DFT results

compound & symmetry & case & functional & remark & result \\
\hline
orthorhombic Hf$_5$Co$_2$Pt & Fmmm, orthorhombic & Pd$_\text{Pt}$, 1-in-4 replacement & r2SCAN meta-GGA & - & N(E) within ~0.4 eV of E$_F$ 0.976 states/eV per atom \\
Sr2MgIr3Sb4 & C222 & Fe substituting for Ir (4-fold site), 1 in 9 & mBEEF & - & N(E) within ~0.4 eV of E$_F$ 0.455 states/eV per atom; near-E$_F$ spin polarization -5.86 %; total spin magnetic moment of the cell 3.248 Bohr magnetons; maximum local spin moment 2.990 Bohr magnetons \\
ScHfRhZn & F-43m & - & r2SCAN meta-GGA & - & N(E) within ~0.4 eV of E$_F$ 0.603 states/eV per atom \\
hexagonal FeCo$_9$ & P$\bar{6}$m2, hexagonal & C$_\text{Co}$ (site 2 of 5), 11.1% C-doped & DFT (PBEsol) & - & N(E) within ~0.4 eV of E$_F$ 1.031 states/eV per atom; near-E$_F$ spin polarization -31.23 %; total spin magnetic moment of the cell 13.23 Bohr magnetons; maximum local spin moment 2.288 Bohr magnetons \\
1T-vanadium ditelluride & - & - & r2SCAN+D3(BJ) & - & N(E) within ~0.4 eV of E$_F$ 0.711 states/eV per atom; near-E$_F$ spin polarization 72.37 %; maximum local spin moment 1.596 Bohr magnetons \\
trigonal Mo$_2$Re$_2$S$_3$Te$_5$ & P3m1, trigonal & - & rVV10 & - & N(E) within ~0.4 eV of E$_F$ 0.494 states/eV per atom; near-E$_F$ spin polarization 4.56 %; maximum local spin moment 0.235 Bohr magnetons \\
orthorhombic W$_2$NbCN$_2$ & Imm2, orthorhombic & - & HSE06 hybrid DFT & - & N(E) within ~0.4 eV of E$_F$ 0.241 states/eV per atom \\
monoclinic ScZr$_3$Sb$_2$P$_2$ & Cm, monoclinic & - & r2SCAN meta-GGA & - & N(E) within ~0.4 eV of E$_F$ 0.441 states/eV per atom \\
tetragonal Sc$_2$Au$_2$CuAg & I4/mmm, tetragonal & - & N12 & - & N(E) within ~0.4 eV of E$_F$ 0.398 states/eV per atom; highest phonon frequency at q = 0 for the cell used in the calculation 242.2 cm⁻¹ \\
Bi2Te3-type indium(III) telluride & - & Mg$_\text{In}$, 1-in-14 replacement & DFT-LDA & - & N(E) within ~0.4 eV of E$_F$ 0.412 states/eV per atom \\
tetragonal Ni$_6$InGaN & P4$_2$/mmc, tetragonal & - & DFT (PBEsol) & - & N(E) within ~0.4 eV of E$_F$ 0.627 states/eV per atom; ΔE vs. F$\bar{4}$3m order -12.01 meV per atom \\
trigonal TaNbMo$_2$P$_4$ & P3m1, trigonal & - & DFT (PBEsol) & - & N(E) within ~0.4 eV of E$_F$ 0.392 states/eV per atom \\
orthorhombic MnFe$_4$Pt$_3$Co$_4$ & Pmmm, orthorhombic & - & HSE06 hybrid DFT & doubtful: it relaxed to a cell whose proportions differ from the given one's by over 8% & N(E) within ~0.4 eV of E$_F$ 0.344 states/eV per atom; near-E$_F$ spin polarization -44.17 %; maximum local spin moment 4.113 Bohr magnetons \\
monoclinic Hf$_3$ZnGa$_3$ & C2/m, monoclinic & - & DFT-LDA & - & N(E) within ~0.4 eV of E$_F$ 0.509 states/eV per atom \\
Hf2S & P63/mmc & Mo substituting for Hf, 1 in 16 & r2SCAN meta-GGA & - & N(E) within ~0.4 eV of E$_F$ 0.524 states/eV per atom \\
Ba3SrFe2Se9 & P3m1 & at 6 GPa & HSE06 hybrid DFT & not the ground state; doubtful: the cell's symmetry or starting geometry may have kept it from a lower structure & N(E) within ~0.4 eV of E$_F$ 0.437 states/eV per atom; near-E$_F$ spin polarization -4.48 %; maximum local spin moment 3.679 Bohr magnetons \\